DFT results

[r²SCAN + spin-orbit coupling] Sr2Ca2Bi2S (I4/mmm) (remark: The undoped crystal's own electrons and holes change the coefficient by 10 μV/K or more up to 10¹⁸ per cm³ at 900 K, and the second set's often at heavier doping and lower temperature too. Those values hang on the gap, and on giving electrons and holes the same relaxation time. r2SCAN usually makes a gap too narrow): 600 K thermoelectric power (TEP) without doping = -29 uV/K
[HSE06 hybrid DFT] MnPt2Se6 (P-31m): calculated Eg^dir = 0.46 eV, calculated band-gap energy (incl. SOC) = 0.42 eV